Simulation summary

| crystal | space group | case | method | MLIP harmonic CV(298 K) [J/(mol K)] |
|---|---|---|---|---|
| Ti₂MoGe₂ | P4/mbm | element: Ge | a learned potential, harmonic, at constant volume, on a structure that the potential relaxed and DFT didn't | 113.5 |